Calculated properties

PuReB4 (space group Pbam); r2SCAN meta-GGA; main component Vzz of the EFG tensor at Re -4.88 ×10²¹ V/m²; Re-site field-gradient asymmetry parameter 0.21; unsigned quadrupole coupling constant (QCC) of Re 229 MHz; highest nuclear quadrupole resonance frequency of rhenium 68.1 MHz
Sc3Ru2Ni (space group P4/mmm); PBEsol+SOC; density of states N(E) averaged over approximately EF ± 0.4 eV 0.585 states/eV per atom
lanthanum beryllium aluminum sulfide La3BeAlS7 (space group #173), at 300 K; r2SCAN meta-GGA; median mean free path Λ of thermal energy carriers 60 nm; median group velocity vg of the heat carriers 2.6 km s⁻¹; τ_median of heat-conducting phonons 18 ps
Y2Ni3PdGa4 (space group P-4m2); r2SCAN meta-GGA; unscreened Drude plasma energy 4.36 eV; minimum unscreened plasma energy over polarizations 3.15 eV; lowest plasmon frequency 14.09 eV; Q_LSP (−ε′/ε″) at 633 nm 0.40; αs (opaque sample) 36 %; visible light transmittance of a 10 nm film 31 %
calcium copper oxide CaCu2O4 (space group #88); r2SCAN+rVV10; density 5.09 g/cm³; energy relative to competing phases -86 meV per atom; cohesive energy of the solid 4.68 eV per atom
intermetallic ScGa2Al6 (space group #12); r2SCAN meta-GGA; hyperbolic spectral bandwidth Δ(ħω) 0.00 eV; average imaginary part of the interband relative permittivity (800–2500 nm) 87
Ru(0001)/PbO(001) interface; r2SCAN+rVV10 with HSE06 band edges; Schottky barrier to the conduction band 0.68 eV
PtZr3S6Se2 (space group #166), +1.6% uniaxial strain along [0001], other dimensions held; DFT (PBEsol); computed direct band gap 0.362 eV
copper indium telluride CuInTe2 (space group #31); r2SCAN+rVV10; Cu 3d electron count per atom (filled states) 9.8; Cu 3d-band center vs. EF (occupied states) -2.61 eV; In 5s electron count per atom (filled states) 1.2; In 5s-band center vs. EF (occupied states) -6.87 eV; In 5p electron count per atom (filled states) 1.7; Te 5s electron count per atom (filled states) 1.7
AgSnO(AsO4) (space group #15), Sn on the As site; r2SCAN with HSE06 band edges (remark: further charges may be stable); no-phonon line energy for electron trapping by the defect in charge state 0 1.06 eV; relaxation energy E_rel (electron capture, initial charge 0) 0.67 eV; avg. phonon energy (e⁻ capture at q = 0) 53 meV; Huang–Rhys factor S (lower bound, electron capture, q = 0) 12.7; classical energy barrier to non-radiative electron capture by the defect in charge state 0 0.06 eV
yttrium silver silicide Y2AgSi (space group #225); MS-PBEl; average volume per atom 22.8 Å3/atom
(10-10) Sc4As3Te surface (space group #194), Sc2As2Te termination above Sc4As2; r2SCAN meta-GGA; work function 4.16 eV